Simulation summary

Compound	Space group	Method	Remark	Unit cell volume [Å³]	Number of atoms in the cell	Volume per atom [Å³]
PbF4	C2/c	r2SCAN+D3(BJ)	doubtful: two programs disagree under rev-vdW-DF2	243.7	20	12.19